Computed values

- Pb4Zr3TiO12 in Pm: hybrid DFT (HSE06) conventional cell volume (20 atoms) 282.8 Å³
- Ag2P2Se7 in C2/m: MACE-MPA-0 (machine-learned potential) unit cell volume (22 atoms) 592.0 Å³, volume per atom 26.91 Å³
- LaYO3 in R-3: DFT-PBEsol unit-cell volume (hexagonal axes, Z = 6) 469.6 Å³
- Ag2PbSnS4 in C2/m: PET-OMat-S (machine-learned potential) volume of the unit cell 344.3 Å³, number of atoms in the cell 16
- RuCoPt2Si8 in P4mm: DFT-PBEsol volume of the unit cell (12 atoms) 176.6 Å³
- rock-salt SnS in Fm-3m: SCAN unit cell volume (8 atoms) 195.4 Å³
- tetragonal rutile VO2: DFT (r2SCAN) volume of the conventional unit cell 58.34 Å³, number of formula units Z 2, volume per atom 9.724 Å³
- NaBi3S2 in P-3m1: DFT (r2SCAN) unit cell volume 164.9 Å³, number of formula units Z 1